DFT results

| Crystal | Space group | Functional | Result |
|---|---|---|---|
| Bi6SbO12 | No. 148 | DFT-r2SCAN | color coordinate L* 48; CIELAB a* 1; b* coordinate in CIELAB colour space -5; chroma C* 5 |
| Y6GeSb2Se3 | No. 12 | r2SCAN+rVV10 | imaginary part of the dielectric constant due to interband transitions at 3 eV 8.9; imaginary part of the dielectric constant due to interband transitions at 5 eV 8.4 |
| InGaBP3 | Cm | DFT (LDA) | average electron effective mass 0.34 m_e |
| Rb6GeCl8 | No. 148 | r2SCAN+rVV10 | electron DOS mass mde 7.3 m_e; effective density of states in the conduction band at 300 K 4.9e+20 cm⁻³; energy difference between the first and second conduction bands 0.06 eV; effective mass of a hole (m*h) 17 m_e; valence band DOS mass 8.5 m_e; 300 K effective density of valence-band states NV 6.2e+20 cm⁻³ |